{"formula": "C18H13Br2Cl", "sg": "C2", "xc": "r2SCAN+rVV10", "cell volume [Å³]": 1569, "number of formula units Z": 4}
{"formula": "GeSi5", "sg": "P2/m", "xc": "LDA", "cell volume V [Å³]": 241.6, "number of formula units Z": 2, "volume per atom [Å³]": 20.14}
{"formula": "Ga4P3Sb", "sg": "P-43m", "xc": "PET-OMAD-S (machine-learned potential)", "unit-cell volume [Å³]": 176.1, "number of atoms in the cell": 8, "volume per atom [Å³]": 22.01}
{"formula": "beryllium copper iodide (BeCu2I4)", "sg": "I-42m", "xc": "TM", "unit cell volume (14 atoms) [Å³]": 394.6, "volume per atom [Å³]": 28.19}
{"formula": "Ag3AsSe3", "sg": "R3c", "xc": "SevenNet-l3i5 (machine-learned potential)", "unit cell volume (hexagonal axes, Z = 6) [Å³]": 1045, "volume per atom [Å³]": 24.89}
{"formula": "zirconium gallium bismuth phosphide (ZrGa15Bi8P8)", "sg": "C2", "xc": "r2SCAN+rVV10", "volume of the unit cell [Å³]": 1622, "number of formula units Z": 2, "volume per atom [Å³]": 25.35}
{"formula": "sodium iron bismuth oxide (NaFeBi2O6)", "sg": "R3", "xc": "r2SCAN", "unit cell volume (hexagonal axes, 30 atoms) [Å³]": 403.8, "volume per atom [Å³]": 13.46}
{"formula": "Ag2K2SeTe", "sg": "P4mm", "xc": "PBE+D3", "unit-cell volume [Å³]": 169.9, "number of formula units Z": 1}
{"formula": "HfPtZnCu", "sg": "I-4m2", "xc": "PBEsol", "unit cell volume [Å³]": 121.1, "number of formula units Z": 2, "volume per atom [Å³]": 15.14}
{"formula": "ClH", "sg": "P63/m", "xc": "PBE+D3", "cell volume V [Å³]": 245.3, "number of atoms in the cell": 12}
{"formula": "cobalt nickel silicide (Co3NiSi8)", "sg": "Cmmm", "xc": "PBEsol", "volume of the unit cell [Å³]": 301.5, "number of atoms in the cell": 24}
{"formula": "Nb4C3N", "sg": "Cmmm", "xc": "LDA", "unit cell volume [Å³]": 172.3, "number of atoms in the cell": 16}
{"formula": "ZrAu7 intermetallic", "sg": "Fm-3m", "xc": "r2SCAN", "cell volume V [Å³]": 580.2, "number of formula units Z": 4}
{"formula": "magnesium beryllium oxide (Mg3BeO4)", "sg": "Cm", "xc": "MACE-MPA-0 (machine-learned potential)", "unit-cell volume (16 atoms) [Å³]": 174.6, "volume per atom [Å³]": 10.91}
{"formula": "Cu4Si2SeS5", "sg": "P1", "xc": "r2SCAN", "cell volume V [Å³]": 214.8, "number of atoms in the cell": 12}
{"formula": "CsKLi2ZrTe4", "sg": "P2", "xc": "r2SCAN+SOC", "cell volume (9 atoms) [Å³]": 335.5}